First-principles data

| compound | functional | result |
|---|---|---|
| FeNi3(100) [Pm-3m] on a SrO(100) [Fm-3m] substrate | r2SCAN+rVV10 | shortest distance across 2.11 Å; interface dipole 3.69 eV |
| Nb3Sn(110) [Pm-3n] on an Au2O3(010) [Fdd2] substrate | r2SCAN+rVV10 | shortest distance across 1.82 Å; interface dipole -1.97 eV |
| NiS(11-20) [R3m] on an Y2SiO5(20-1) [C2/c] substrate | r2SCAN+rVV10 | shortest distance across 1.87 Å |
| P3121 GaPO4(0001) on P-3m1 CaMg2Bi2(0001) | r2SCAN+rVV10 | shortest distance across 1.95 Å; interface dipole 1.88 eV |
| HfRu(110) [Pm-3m] on an YScO3(100) [Pnma] substrate | r2SCAN+rVV10 | shortest distance across 2.07 Å; interface dipole 1.59 eV |
| R-3 Pd20Te7(01-12) on F-43m InSb(110) | r2SCAN+rVV10 | shortest distance across 2.55 Å; interface dipole 0.14 eV |
| VP(10-10) [P63/mmc] on a CaMg2Sb2(10-11) [P-3m1] substrate | r2SCAN+rVV10 | shortest distance across 2.56 Å; interface dipole 1.50 eV |
| I41/amd Mo2N(101) on Cm ScAl3N4(010) [wurtzite (11-20)] | r2SCAN+rVV10 | shortest distance across 1.98 Å; interface dipole 0.444 eV |
| LaTe(100) [Fm-3m] on a RuSi(100) [P213] substrate | r2SCAN+rVV10 | shortest distance across 2.68 Å; interface dipole -1.97 eV |
| Pm-3m PrMg(100) on Pmn21 Cu2MgSiS4(010) | r2SCAN+rVV10 | shortest distance across 2.75 Å; interface dipole -1.28 eV |
| YAg(110) [Pm-3m] on a ZnRh2O4(110) [Fd-3m] substrate | r2SCAN+rVV10 | shortest distance across 2.11 Å; interface dipole -0.783 eV |
| TiO2(101) [I41/amd] on a SiO2(10-10) [P3221] substrate | r2SCAN+rVV10 | shortest distance across 1.63 Å |
| BiPO4(10-10) [P3121] on a BPO4(100) [I-4] substrate | r2SCAN+rVV10 | shortest distance across 1.42 Å |
| WTe2(001) [Pmn21] on a GdVO4(100) [I41/amd] substrate | r2SCAN+rVV10 | shortest distance across 3.27 Å; interface dipole -0.35 eV |
| HoTe(100) [Fm-3m] on a Ge4As2Te7(0001) [R-3m] substrate | r2SCAN+rVV10 | shortest distance across 2.96 Å; interface dipole -0.77 eV |
| F-43m GaN(111)A on P63/mmc MoSe2(0001) | r2SCAN+rVV10 | shortest distance across 1.80 Å; interface dipole -0.0500 eV |
| Hf2Ge(112) [I4/mcm] on a BeO(0001)A [P63mc] substrate | r2SCAN+rVV10 | shortest distance across 2.16 Å; interface dipole 0.69 eV |
| Ta(110) [Im-3m] on a Sr4P2O(101) [I4/mmm] substrate | r2SCAN+rVV10 | shortest distance across 2.56 Å; interface dipole 3.84 eV |
| Fm-3m PtIn2(110) on I-42d AgGaSe2(101) | r2SCAN+rVV10 | shortest distance across 2.67 Å; interface dipole -0.369 eV |
| CuAl2(101) [I4/mcm] on a SrZn2P2(10-11) [P-3m1] substrate | r2SCAN+rVV10 | shortest distance across 2.38 Å; interface dipole 1.48 eV |
| Pbcn W2C(101) on P-3m1 BaMg2Sb2(10-11) | r2SCAN+rVV10 | shortest distance across 2.18 Å; interface dipole 1.51 eV |
| MgB2(0001) [P6/mmm] on a Cu2HgSiS4(010) [Pmn21] substrate | r2SCAN+rVV10 | shortest distance across 2.50 Å; interface dipole -0.28 eV |
| AuSn4(110) [Ccce] on a NaN3(01-12) [R-3m] substrate | r2SCAN+rVV10 | shortest distance across 2.84 Å; interface dipole 0.422 eV |
| TmTl(100) [Pm-3m] on a Cu3VSe4(100) [P-43m] substrate | r2SCAN+rVV10 | shortest distance across 2.68 Å; interface dipole -1.14 eV |
| InGaP2(001) [P-4m2] [zincblende (100)] on a ZnSe(100) [F-43m] substrate, coincidence cell 2 | r2SCAN+rVV10 | shortest distance across 2.32 Å |
| ZrH2(101) [I4/mmm] on a Sr3BiN(110) [Pm-3m] substrate | r2SCAN+rVV10 | shortest distance across 2.44 Å |
| TaN(100) [Fm-3m] on an AgCl(100) [Fm-3m] substrate | r2SCAN+rVV10 | shortest distance across 2.50 Å; interface dipole -1.76 eV |
| KMgF3(110) [Pm-3m] on a SiO2(100) [P41212] substrate | r2SCAN+rVV10 | shortest distance across 1.63 Å |
| YAg(100) [Pm-3m] on a PrScO3(101) [Pnma] substrate | r2SCAN+rVV10 | shortest distance across 2.15 Å; interface dipole 1.76 eV |
| Mo2N(001) [I41/amd] on a C(111) [Fd-3m] substrate | r2SCAN+rVV10 | shortest distance across 1.50 Å |
| SiO2(001) [P41212] on an Y2Ti2O7(100) [Fd-3m] substrate | r2SCAN+rVV10 | shortest distance across 1.65 Å |
| CaMg2Sb2(0001) [P-3m1] on a SiO2(01-11) [P3221] substrate, coincidence cell 2 | r2SCAN+rVV10 | shortest distance across 1.85 Å |